Computed values

## orthorhombic Ag3TaSe2S2 in Cmm2, No. 35
r²SCAN+rVV10 results
bulk over shear modulus: 2.44
longitudinal sound speed: 2.68 km/s
transverse sound speed: 1.38 km/s
mean sound speed: 1.54 km/s
Debye temperature: 151 K
minimum lattice thermal conductivity: 0.33 W/(m K)

## tetragonal Li2CuSn2 in I4_1/amd, No. 141
r2SCAN results
bulk modulus: 54 GPa